DFT results

Calculations on Sr5Zn4Ga in P4/mmm with r²SCAN yield a ΔHf of -0.2 eV/atom.

With r²SCAN, we obtain for Bi6Ti3TeO18 in P1 a shear modulus G of 54.3 GPa, an E of 133 GPa, a ν of 0.22, a theoretical density of 8.20 g cm⁻³, a bulk modulus −V(∂P/∂V) of 77.2 GPa and a universal elastic anisotropy index of 0.66.